Na3NiF6 in P21/c by r2SCAN => unit cell volume 240.4 Å³, number of formula units Z 2, volume per atom 12.02 Å³
LiAsSe2 in R-3m by r2SCAN => unit-cell volume (hexagonal axes) 246.7 Å³, number of atoms in the cell 12
Rb2Au2SeS3 in Amm2 by r2SCAN => unit cell volume (16 atoms) 441.9 Å³
V3Ta2WC6 in P4mm by OFR2 => volume of the unit cell 120.5 Å³, number of formula units Z 1
YVO4 in I41/amd by r2SCAN => cell volume V 319.3 Å³, number of atoms in the cell 24
Li4SiGeO6 in Cm by MACE-MPA-0 (machine-learned potential) => unit cell volume 256.5 Å³, number of formula units Z 2
PbVO3 in P4/nmm by r2SCAN => conventional cell volume 307.6 Å³, number of atoms in the cell 20
TlUF6 in R-3 by SevenNet-0 (machine-learned potential) => unit cell volume (hexagonal axes, Z = 3) 453.3 Å³
SiO2 in P21/c by optB88-vdW => conventional cell volume (24 atoms) 323.8 Å³
AlPt3 in Pm-3m by r2SCAN+D3(BJ) => unit cell volume 58.00 Å³, number of atoms in the cell 4
YTe in P63/mmc by revPBE => unit cell volume (Z = 2) 120.3 Å³, volume per atom 30.08 Å³
La4I9Br3 in P1 by PBEsol => unit cell volume 577.8 Å³, number of formula units Z 1, volume per atom 36.11 Å³
Ga5N2P3 in Imm2 by HSE06 => unit cell volume 326.1 Å³, number of atoms in the cell 20
Hf7Rh3 in P63mc by r2SCAN => unit cell volume (Z = 2) 403.2 Å³, volume per atom 20.16 Å³
MoSn4S8Se2 in P3m1 by r2SCAN+rVV10 => unit-cell volume 339.0 Å³, number of formula units Z 1
CaLa2O4 in Fd-3m by MS0 => unit cell volume 1042 Å³, number of formula units Z 8